DFT results

Sc2Mn2Ga2C (space group C2/m, monoclinic)
functional: HSE06
remark: doubtful: it includes the strain energy of another functional's geometry
E_form: 0.03 eV per atom

ZnIn4P4S (space group R3m, rhombohedral)
functional: PET-OMat-S (machine-learned potential)
E_form: -0.32 eV per atom

Y2S3 (space group P21/m, monoclinic)
functional: r2SCAN
E_form: -2.39 eV per atom

double perovskite Sr2YbNbO6
functional: r2SCANh
E_form: -3.34 eV per atom

Sr2ZnSbO6 (space group I4/m, tetragonal)
functional: r2SCAN
E_form: -2.17 eV per atom

SbAsTe3 (space group P21/m)
functional: PBEsol
E_form: -0.03 eV per atom

CaCuSnS2 (space group Pm, monoclinic)
functional: r2SCAN
E_form: -1.14 eV per atom

YCoMnF7 (space group Imma, orthorhombic)
functional: r2SCAN+U
E_form: -3.29 eV per atom

Al5In2GaSb4As4 (space group P1, triclinic)
functional: HSE06
E_form: -0.19 eV per atom

KLa12Sn2MoO24 (space group R-3, rhombohedral)
functional: r2SCAN
E_form: -3.21 eV per atom

zinc-blende SnSi, no spin
functional: r2SCAN
E_form: 0.15 eV per atom

Ag2CdGeS4 (space group I-42m, tetragonal)
functional: r2SCAN
E_form: -0.43 eV per atom